Computed values

Ba_i in BaTeS3 in #62 was studied in DD-RSH-CAM (remark: further charges may be stable), where its transition level ε(2+/0) measured from the VBM equals 1.80 eV and its transition level ε(2+/0) measured down from the CBM equals 1.33 eV.

C on Si's site next to C on Si's site in α-quartz SiO2 in P3221 was studied in r2SCAN (remark: C_Si–C_Si(0) may not be converged; the host may rearrange around C_Si–C_Si(-1)), where its acceptor ionization energy (0/1-) equals 5.05 eV.

The Sc_Hf–Nb_Hf center in monoclinic HfO2 was studied in r2SCAN, where its acceptor ionization energy (0/1-) equals 3.39 eV and its transition level ε(1-/2-) measured from the VBM equals 3.98 eV.

Within HSE06, La on Hg's site in HgCdO2 in C2/m (remark: The perfect crystal gains by a distortion that a defect or a carrier set off in the larger supercell, so it is probably unstable at 0 K, and these numbers are for the undistorted form) is found to have a transition level ε(1+/0) measured from the VBM of 1.91 eV and a donor ionization energy (1+/0) of 0.07 eV.

Mn_Si in SiSeS in #12 was studied in HSE06, where its acceptor ionization energy (0/1-) equals 1.12 eV, its transition level ε(0/1-) measured down from the CBM equals 2.02 eV, its transition level ε(1-/2-) measured from the VBM equals 2.39 eV and its transition level ε(1-/2-) measured down from the CBM equals 0.75 eV.

Ta on Na's site in NaBa3TaO6 in R-3c was studied in HSE06, where its transition level ε(1+/0) measured from the VBM equals 4.32 eV and its donor ionization energy (1+/0) equals 0.61 eV.

Within DD-RSH-CAM, O vacancy in gamma-Ca2SiO4 in Pnma (site 8d at 0.16 0.56 0.3) (remark: further charges may be stable) is found to have a transition level ε(2+/0) measured from the VBM of 5.02 eV and a transition level ε(2+/0) measured down from the CBM of 3.16 eV.

Within HSE06, Te_i in CdZnTe2 in #115 is found to have a transition level ε(2+/1+) measured from the VBM of 0.09 eV, a transition level ε(2+/1+) measured down from the CBM of 1.73 eV, a transition level ε(1+/0) measured from the VBM of 0.24 eV and a donor ionization energy (1+/0) of 1.58 eV.